Calculated properties

| Compound | Space group | Theory | Calculated bandgap energy [eV] |
|---|---|---|---|
| AgBiFr2 | Cmcm | HSE06 hybrid DFT | 0.96 |